DFT results

| Formula | Space group | Method | p-type zT_max at 600 K with κ$_{lat}$ extrapolated from 300 K |
|---|---|---|---|
| ordered ZnSe$_{0.75}$S$_{0.25}$ | R3m | derived from AMSET without the carriers' screening of phonons (r2SCAN's bands fitted to HSE06's, with spin-orbit coupling), and from the phonons' Boltzmann equation (r2SCAN+rVV10) | 0.0459 |
| LaOPZn | P4/nmm | derived from AMSET without the carriers' screening of phonons (r2SCAN's bands fitted to HSE06's, with spin-orbit coupling), and from the phonons' Boltzmann equation (r2SCAN+rVV10) | 0.145 |